DFT results

formula  symmetry  functional  result
Ga2Al2As3Sb  #25  PET-OMAD-S (machine-learned potential)  volume of the conventional unit cell 193.8 Å³; number of atoms in the cell 8; volume per atom 24.22 Å³
CoPd3Fe2  #38  DFT (PBE)  conventional cell volume (12 atoms) 165.0 Å³
LiTiAl6  P4/mmm  DFT (r2SCAN)  conventional cell volume (Z = 1) 125.4 Å³; volume per atom 15.67 Å³
Ta4Pt  #69  MACE-MPA-0 (machine-learned potential)  conventional cell volume (Z = 4) 351.7 Å³; volume per atom 17.59 Å³
SnSeTe  #156  PBE+D3(BJ)  volume of the unit cell 245.0 Å³; number of formula units Z 3; volume per atom 27.23 Å³
LaIrSi3  #107  RPBE  conventional cell volume 185.8 Å³; number of formula units Z 2
Mg6Y6PdPtAg2Al2  #174  SevenNet-0 (machine-learned potential)  conventional cell volume (18 atoms) 413.4 Å³
Cs2HgMnCl6  Fm-3m  r2SCAN+U  cell volume 1139 Å³; number of formula units Z 4
HfZr2B2  #12  DFT (r2SCAN)  unit cell volume 169.4 Å³; number of atoms in the cell 10; volume per atom 16.94 Å³
Ga2AlP3  I-4m2  GFN1-xTB (tight binding)  unit-cell volume (12 atoms) 265.2 Å³
In2Ga2As3N  Fmm2  PET-OMAD-S (machine-learned potential)  unit cell volume (Z = 4) 695.5 Å³
Co7Ru  #229  DFT (LDA)  conventional cell volume 170.9 Å³; number of atoms in the cell 16; volume per atom 10.68 Å³